Computed values

r²SCAN+rVV10 gives V$_{2}$AlC(0001) [P6$_{3}$/mmc]/AlInN$_{2}$(100) [Pmc2$_{1}$] [wurtzite (11-20)] (remark: this method failed a lab check: work of separation) a work of separation W$_{sep}$ of 3.30 J m⁻².
r²SCAN+rVV10 gives CdSe(110) [F$\bar{4}$3m]/MgF$_{2}$(110) [P4$_{2}$/mnm] a work of separation W$_{sep}$ of 0.29 J m⁻², a shortest nearest-neighbour distance across the interface of 2.43 Å and an interfacial dipole of 0.00 eV.
r²SCAN+rVV10 predicts that Co$_{2}$FeAl(111) [Fm$\bar{3}$m]/TaNi$_{2}$(110) [I4/mmm] has a work of separation W$_{sep}$ of 4.24 J m⁻², a shortest nearest-neighbour distance across the interface of 2.26 Å and a Φ(Co$_{2}$FeAl) − Φ(TaNi$_{2}$) of -0.95 eV.
r²SCAN+rVV10 predicts that the AgMg(110)/baddeleyite-type ZrO$_{2}$(001) interface (remark: this method failed a lab check: a work of adhesion's change between two substrates) has a work of separation W$_{sep}$ of 1.34 J m⁻², a work of adhesion W$_{ad}$ (at most 2γ_metal) of 1.34 J m⁻² and a contact angle θ of 77 degrees.
r²SCAN+rVV10 predicts that CaNb$_{2}$O$_{6}$(100) [Pbcn]/MgSiAs$_{2}$(100) [I$\bar{4}$2d] has a work of separation W$_{sep}$ of 1.45 J m⁻², a shortest nearest-neighbour distance across the interface of 1.71 Å and an interfacial dipole of -4.45 eV.
r²SCAN+rVV10 predicts that Ir(111) on Y2Si2O7(110) (thortveitite structure) (remark: this method failed a lab check: a work of adhesion's change between two substrates) has a work of separation W$_{sep}$ of 1.12 J m⁻², a work of adhesion W$_{ad}$ (at most 2γ_metal) of 1.12 J m⁻² and a contact angle θ of 128 degrees.
r²SCAN+rVV10 predicts that W(110) on LiNbO3(11−20) (lithium niobate structure) (remark: this method failed a lab check: a work of adhesion's change between two substrates) has a work of separation W$_{sep}$ of 2.08 J m⁻², a work of adhesion W$_{ad}$ (at most 2γ_metal) of 2.08 J m⁻² and a contact angle θ of 118 degrees.
r²SCAN+rVV10 gives Ag(110) [Fm$\bar{3}$m]/ZrOS(110) [P2$_{1}$3] (remark: this method failed a lab check: work of separation) a work of separation W$_{sep}$ of 0.967 J m⁻².
r²SCAN+rVV10 gives Pnma Ni2Si(001) on P-6m2 GaSe(0001) (remark: this method failed a lab check: work of separation) a work of separation W$_{sep}$ of 0.67 J m⁻².
r²SCAN+rVV10 predicts that Zr(0001) [P6$_{3}$/mmc]/Na(110) [Im$\bar{3}$m], fit 3 has a work of separation W$_{sep}$ of 1.24 J m⁻², a shortest nearest-neighbour distance across the interface of 3.22 Å and a Φ(Zr) − Φ(Na) of 1.45 eV.
r²SCAN+rVV10 gives Ni(111) on TaSi2(10−11) (C40 structure) (remark: this method failed its lab check) a work of separation W$_{sep}$ of 4.12 J m⁻², a work of adhesion W$_{ad}$ (at most 2γ_metal) of 4.12 J m⁻² and a contact angle θ of 48 degrees.
r²SCAN+rVV10 gives Ni$_{3}$N(0001) [P6$_{3}$22]/SrNiF$_{6}$(11$\bar{2}$0) [R$\bar{3}$m] (remark: this method failed a lab check: work of separation) a work of separation W$_{sep}$ of 2.21 J m⁻².
r²SCAN+rVV10 predicts that Co(100) [Fm$\bar{3}$m]/Sr$_{3}$P$_{2}$O$_{8}$(01$\bar{1}$5) [R$\bar{3}$m] (remark: this method failed a lab check: work of separation) has a work of separation W$_{sep}$ of 1.03 J m⁻².
r²SCAN+rVV10 gives P21/c La2Si2O7(001) on P42/mnm TiO2(101) a work of separation W$_{sep}$ of 1.65 J m⁻², a shortest nearest-neighbour distance across the interface of 1.95 Å and an interfacial dipole of -1.03 eV.
r²SCAN+rVV10 gives La$_{2}$SiO$_{5}$(010) [P2$_{1}$/c]/P(010) [Cmce] a work of separation W$_{sep}$ of 0.421 J m⁻², a shortest nearest-neighbour distance across the interface of 1.82 Å and an interfacial dipole of -0.673 eV.
r²SCAN+rVV10 gives HgCdTe$_{2}$(100) [P$\bar{4}$m2] [zincblende (110)]/SiGe(110) [F$\bar{4}$3m] a work of separation W$_{sep}$ of 1.23 J m⁻², a shortest nearest-neighbour distance across the interface of 2.43 Å and an interfacial dipole of -0.50 eV.
r²SCAN+rVV10 gives the Rh(111)/Ta-terminated tungsten carbide-type TaN(10$\bar{1}$1) interface (remark: this method failed its lab check) a work of separation W$_{sep}$ of 5.27 J m⁻², a work of adhesion W$_{ad}$ (at most 2γ_metal) of 5.27 J m⁻² and a contact angle θ of 13 degrees.
r²SCAN+rVV10 predicts that Ni$_{3}$N(0001) [P6$_{3}$22]/LaZn(111) [Pm$\bar{3}$m] has a work of separation W$_{sep}$ of 3.42 J m⁻², a shortest nearest-neighbour distance across the interface of 2.05 Å and a Φ(Ni$_{3}$N) − Φ(LaZn) of 3.11 eV.
r²SCAN+rVV10 gives P42/ncm AuBr(001) on P-3m1 La2O2Se(01-11) a work of separation W$_{sep}$ of 0.31 J m⁻², a shortest nearest-neighbour distance across the interface of 3.16 Å and an interfacial dipole of -0.05 eV.
r²SCAN+rVV10 gives K$_{2}$O(111) [Fm$\bar{3}$m]/BaTe$_{3}$(100) [P$\bar{4}$2$_{1}$m] a work of separation W$_{sep}$ of 0.34 J m⁻², a shortest nearest-neighbour distance across the interface of 3.50 Å and an interfacial dipole of -2.28 eV.
r²SCAN+rVV10 predicts that W(100) [Im$\bar{3}$m]/MgO(100) [Fm$\bar{3}$m] (remark: this method failed a lab check: work of separation) has a work of separation W$_{sep}$ of 0.957 J m⁻².
r²SCAN+rVV10 gives the Bi(0001)/KCl(001) interface (remark: this method failed a lab check: a work of adhesion's change between two substrates) a work of separation W$_{sep}$ of 0.180 J m⁻², a work of adhesion W$_{ad}$ (at most 2γ_metal) of 0.175 J m⁻² and a contact angle θ of 116 degrees.
r²SCAN+rVV10 predicts that SrS(100) [Fm$\bar{3}$m]/NaLuS$_{2}$(10$\bar{1}$4) [R$\bar{3}$m] has a work of separation W$_{sep}$ of 0.432 J m⁻², a shortest nearest-neighbour distance across the interface of 2.93 Å and an interfacial dipole of -0.758 eV.
r²SCAN+rVV10 predicts that CdSe(11$\bar{2}$0) [P6$_{3}$mc]/BaSiF$_{6}$(10$\bar{1}$0) [R$\bar{3}$m] has a work of separation W$_{sep}$ of 0.34 J m⁻², a shortest nearest-neighbour distance across the interface of 2.49 Å and an interfacial dipole of 0.38 eV.
r²SCAN+rVV10 gives Ti$_{5}$Se$_{4}$(100) [I4/m]/MgSiN$_{2}$(010) [Pna2$_{1}$] (remark: this method failed a lab check: work of separation) a work of separation W$_{sep}$ of 0.66 J m⁻².
r²SCAN+rVV10 predicts that CdS(10$\bar{1}$0) [P6$_{3}$mc]/Na$_{3}$OCl(110) [Pm$\bar{3}$m], fit 2 has a work of separation W$_{sep}$ of 0.745 J m⁻², a shortest nearest-neighbour distance across the interface of 2.14 Å and an interfacial dipole of 2.81 eV.
r²SCAN+rVV10 predicts that Cd(0001) on HfSi2(101) (C49 structure) has a work of separation W$_{sep}$ of 1.31 J m⁻², a work of adhesion W$_{ad}$ (at most 2γ_metal) of 0.92 J m⁻², a contact angle θ of 0 degrees and an interlayer distance at the interface of 2.21 Å.
r²SCAN+rVV10 predicts that Im-3m Fe(110) on Pm-3m FeCo(110) has a work of separation W$_{sep}$ of 6.00 J m⁻², a shortest nearest-neighbour distance across the interface of 2.45 Å and a Φ(Fe) − Φ(FeCo) of 0.05 eV.
r²SCAN+rVV10 predicts that Cmcm Zr3AlN(001) on I41/amd ScPO4(100) (remark: this method failed a lab check: work of separation) has a work of separation W$_{sep}$ of 1.57 J m⁻².
r²SCAN+rVV10 predicts that BaS(100) [Fm$\bar{3}$m]/RbNdSe$_{2}$(10$\bar{1}$4) [R$\bar{3}$m] has a work of separation W$_{sep}$ of 0.878 J m⁻², a shortest nearest-neighbour distance across the interface of 2.95 Å and an interfacial dipole of -0.760 eV.
r²SCAN+rVV10 gives Cu$_{2}$SnTe$_{3}$(010) [Imm2]/PtS(100) [P4$_{2}$/mmc] (remark: this method failed a lab check: work of separation) a work of separation W$_{sep}$ of 1.01 J m⁻².
r²SCAN+rVV10 gives the Rh(001)/baddeleyite-type HfO$_{2}$(111) interface (remark: this method failed a lab check: a work of adhesion's change between two substrates) a work of separation W$_{sep}$ of 1.66 J m⁻², a work of adhesion W$_{ad}$ (at most 2γ_metal) of 1.66 J m⁻² and a contact angle θ of 117 degrees.